First-principles data

Q: What does PET-OMAD-S (machine-learned potential) give for Li4WO4 in I4/m?
A: The unit cell volume (Z = 2) is 180.8 Å³ and the volume per atom is 10.05 Å³.

Q: What does r2SCAN give for CsHf2(AsO4)3 in R-3c, No. 167?
A: The unit cell volume (hexagonal axes, Z = 6) is 1754 Å³.

Q: What does LDA give for intermetallic Ti3Cu4Sn2 in P-62m, No. 189?
A: The unit cell volume (9 atoms) is 136.5 Å³.

Q: What does PBEsol give for intermetallic RhCuAl4 in I422, No. 97?
A: The unit cell volume is 178.4 Å³ and the number of formula units Z is 2.

Task: estimate the SevenNet-0 (machine-learned potential) result for orthorhombic InS in Pnnm (remark: doubtful: it relaxed to a cell whose proportions differ from the given one's by over 8%).
Answer: unit cell volume 207.6 Å³, number of formula units Z 4 and volume per atom 25.95 Å³

Task: estimate the r²SCAN+D3(BJ) result for the sodium platinum iodide Na2PtI6 in R-3, No. 148.
Answer: unit cell volume (hexagonal axes) 942.3 Å³ and number of formula units Z 3

Task: estimate the r2SCAN result for the iron nickel arsenide FeNiAs in P4/nmm, No. 129.
Answer: unit cell volume 77.40 Å³, number of formula units Z 2 and volume per atom 12.90 Å³

Task: estimate the r²SCAN+U result for the sodium manganese oxide Na2MnO4 in Cmcm, No. 63.
Answer: unit cell volume 376.3 Å³ and number of atoms in the cell 28

Q: What does PET-OMat-S (machine-learned potential) give for the cobalt silicide CoSi in P4/mmm, No. 123?
A: The unit cell volume (Z = 1) is 21.54 Å³.

Task: estimate the PBEsol result for RuMo3C2N2 in P-3m1, No. 164.
Answer: unit cell volume 78.69 Å³, number of atoms in the cell 8 and volume per atom 9.836 Å³

Task: estimate the SevenNet-0 (machine-learned potential) result for MgCd3S4 in P21/m.
Answer: unit cell volume (16 atoms) 321.9 Å³

Q: What does r²SCAN+rVV10 give for Sb2SeS2 in P21/m?
A: The unit cell volume (Z = 2) is 284.4 Å³.